Computed values

crystal & symmetry & system & functional & result \\
\hline
SnSiS3 & #14 & - & r²SCAN and r²SCAN+rVV10 & static permittivity 18 \\
La4AuTeSe2 & P2/m & - & r²SCAN+rVV10 & mean Bader basin volume (La) 23.8 Å³; mean Bader basin volume (Au) 38.0 Å³; mean Bader basin volume (Te) 40.4 Å³; mean Bader basin volume (Se) 33.5 Å³ \\
Co3Ni & #194 & - & r2SCAN & net moment 1.5 μB per atom \\
SrY2Ag3 & #123 & - & r2SCAN & energy of formation -0.3 eV per atom \\
PtBiSb & P213 & - & r2SCAN & reflectance (450 nm) 63 %; reflectance (550 nm) 61 %; reflectance (633 nm) 61 %; reflectance (650 nm) 61 % \\
TeS2 & P-3m1 & (0001) surface & r²SCAN+rVV10 & surface ionization energy 6.1 eV \\
Gd3Cu3Sb4 & #220 & - & r2SCAN & other spins edge below the valence band top 0.04 eV; other spins edge above the conduction band bottom 0.08 eV \\
Bi2CoPdO6 & P21/c & - & r²SCAN+U shifted to the HSE06 gap & refractive index at long wavelengths 2.91; electronic permittivity 8.49; refractive index at 589 nm 3.55; birefringence at long wavelengths 0.081; birefringence at 589 nm 0.159; onset of direct absorption at 1 per μm 1.97 eV \\
Cu2CdGeSeS3 & #8 & point defect S_{Se}, in the growth that favours it most & r²SCAN with HSE06 band edges & formation energy with Fermi level in mid gap -0.08 eV \\
ScHf4N4 & #87 & - & r2SCAN & energy of formation -1.8 eV per atom \\
LiMg4Os2H13 & #194 & point defect H_{i}, in equilibrium with the phases into which the crystal would decompose & r²SCAN with HSE06 band edges & formation energy with Fermi level at valence band top (charge +1) -1.44 eV; formation energy with Fermi level at valence band top (charge -1) 4.34 eV \\
Mo3Te2Se7Br10 & #2 & - & r²SCAN+rVV10 & electrons per atom (filled shells, Mo 4d) 5.1; band centre from the valence band top (filled shells, Mo 4d) -2.59 eV; electrons per atom (filled shells, Te 5s) 1.9; band centre from the valence band top (filled shells, Te 5s) -11.44 eV; electrons per atom (filled shells, Te 5p) 3.1; electrons per atom (filled shells, Se 4p) 4.0 \\